Simulation summary

formula  symmetry  functional  volume of the unit cell [Å³]  number of atoms in the cell
orthorhombic Tl₂LiAgBr₂Cl₂  Pmm2, No. 25  HSE06  235.2  8